{"compound": "Cs2UCl6", "space_group": "No. 164", "method": "r2SCAN+U", "mean atoms-in-molecules (AIM) charge on Cs [e]": 0.89, "mean atoms-in-molecules (AIM) charge on U [e]": 2.42, "mean atoms-in-molecules (AIM) charge on Cl [e]": -0.70}
{"compound": "ZnSc4Se3", "space_group": "No. 65", "method": "r2SCAN", "mean atoms-in-molecules (AIM) charge on Zn [e]": -1.79, "mean atoms-in-molecules (AIM) charge on Sc [e]": 1.57, "mean atoms-in-molecules (AIM) charge on Se [e]": -1.49}
{"compound": "Li2GdIO6", "space_group": "R-3", "method": "r2SCAN", "mean atoms-in-molecules (AIM) charge on Li [e]": 0.90, "mean atoms-in-molecules (AIM) charge on Gd [e]": 2.27, "mean atoms-in-molecules (AIM) charge on I [e]": 3.71, "mean atoms-in-molecules (AIM) charge on O [e]": -1.30}
{"compound": "SrIr2B2", "space_group": "Fddd", "method": "r2SCAN", "mean atoms-in-molecules (AIM) charge on Sr [e]": 1.43, "mean atoms-in-molecules (AIM) charge on Ir [e]": -0.79, "mean atoms-in-molecules (AIM) charge on B [e]": 0.07}
{"compound": "ordered HgTe0.25Se0.75", "space_group": "No. 31", "method": "r2SCAN+rVV10", "mean atoms-in-molecules (AIM) charge on Hg [e]": 0.37, "mean atoms-in-molecules (AIM) charge on Te [e]": -0.16, "mean atoms-in-molecules (AIM) charge on Se [e]": -0.44}
{"compound": "Na3In(PO4)2", "space_group": "No. 12", "method": "r2SCAN", "mean atoms-in-molecules (AIM) charge on Na [e]": 0.89, "mean atoms-in-molecules (AIM) charge on In [e]": 2.09, "mean atoms-in-molecules (AIM) charge on P [e]": 3.86, "mean atoms-in-molecules (AIM) charge on O [e]": -1.56}
{"compound": "SrAuAl", "space_group": "No. 187", "method": "r2SCAN", "mean atoms-in-molecules (AIM) charge on Sr [e]": 1.40, "mean atoms-in-molecules (AIM) charge on Au [e]": -2.23, "mean atoms-in-molecules (AIM) charge on Al [e]": 0.83}
{"compound": "Ag3NiPd3O8", "space_group": "No. 12", "method": "r2SCAN+U", "mean atoms-in-molecules (AIM) charge on Ag [e]": 0.70, "mean atoms-in-molecules (AIM) charge on Ni [e]": 1.30, "mean atoms-in-molecules (AIM) charge on Pd [e]": 1.35, "mean atoms-in-molecules (AIM) charge on O [e]": -0.93}
{"compound": "HfNiIr2", "space_group": "No. 123", "method": "r2SCAN", "mean atoms-in-molecules (AIM) charge on Hf [e]": 1.83, "mean atoms-in-molecules (AIM) charge on Ni [e]": -0.05, "mean atoms-in-molecules (AIM) charge on Ir [e]": -0.89}
{"compound": "C10H19NO", "space_group": "P21", "method": "r2SCAN+rVV10", "mean atoms-in-molecules (AIM) charge on C [e]": 0.20, "mean atoms-in-molecules (AIM) charge on H [e]": 0.03, "mean atoms-in-molecules (AIM) charge on O [e]": -1.27, "mean atoms-in-molecules (AIM) charge on N [e]": -1.31}
{"compound": "ordered Ba0.75Ca0.25Ga", "space_group": "No. 12", "method": "r2SCAN", "mean atoms-in-molecules (AIM) charge on Ba [e]": 1.16, "mean atoms-in-molecules (AIM) charge on Ca [e]": 1.19, "mean atoms-in-molecules (AIM) charge on Ga [e]": -1.17}
{"compound": "CdZn2(BO3)2", "space_group": "P1", "method": "r2SCAN", "mean atoms-in-molecules (AIM) charge on Cd [e]": 1.37, "mean atoms-in-molecules (AIM) charge on Zn [e]": 1.37, "mean atoms-in-molecules (AIM) charge on B [e]": 2.41, "mean atoms-in-molecules (AIM) charge on O [e]": -1.49}
{"compound": "RbAuPSe2S", "space_group": "No. 12", "method": "r2SCAN+rVV10", "mean atoms-in-molecules (AIM) charge on Rb [e]": 0.83, "mean atoms-in-molecules (AIM) charge on Au [e]": -0.03, "mean atoms-in-molecules (AIM) charge on P [e]": 0.84, "mean atoms-in-molecules (AIM) charge on Se [e]": -0.35, "mean atoms-in-molecules (AIM) charge on S [e]": -0.94}
{"compound": "Ca2Au2Pb", "space_group": "No. 127", "method": "r2SCAN", "mean atoms-in-molecules (AIM) charge on Ca [e]": 1.41, "mean atoms-in-molecules (AIM) charge on Au [e]": -1.18, "mean atoms-in-molecules (AIM) charge on Pb [e]": -0.46}
{"compound": "C8H7KO2S", "space_group": "No. 14", "method": "r2SCAN+rVV10", "mean atoms-in-molecules (AIM) charge on K [e]": 0.87, "mean atoms-in-molecules (AIM) charge on H [e]": 0.05, "mean atoms-in-molecules (AIM) charge on C [e]": 0.19, "mean atoms-in-molecules (AIM) charge on O [e]": -1.21, "mean atoms-in-molecules (AIM) charge on S [e]": -0.35}
{"compound": "Rb6Ba4Cu12Se13", "space_group": "Im-3", "method": "r2SCAN+rVV10", "mean atoms-in-molecules (AIM) charge on Rb [e]": 0.78, "mean atoms-in-molecules (AIM) charge on Ba [e]": 1.38, "mean atoms-in-molecules (AIM) charge on Cu [e]": 0.31, "mean atoms-in-molecules (AIM) charge on Se [e]": -1.07}